Simulation summary

r²SCAN+rVV10 run on Li2BaBi4O12 in R-3 finished: cell volume V (hexagonal axes, 57 atoms) = 838.5 Å³
DFT (LDA) run on Sb4Se3 in R-3m finished: cell volume V (hexagonal axes) = 558.6 Å³, number of atoms in the cell = 21, volume per atom = 26.60 Å³
r²SCAN+D3(BJ) run on ZrSn2S3Se3 in P3m1 finished: cell volume V (9 atoms) = 221.0 Å³
r²SCAN+rVV10 run on TlBiW2O8 in C2/c finished: cell volume V (48 atoms) = 657.6 Å³, volume per atom = 13.70 Å³